Simulation summary

When tetragonal Ba3In2O6 (space group I4/mmm) is calculated with the Bethe-Salpeter equation for an X-ray absorption spectrum (on r2SCAN's bands) (remark: at one of O's 2 sites), the BSE absorption cross-section at the first O K-edge peak is 0.92 Mb.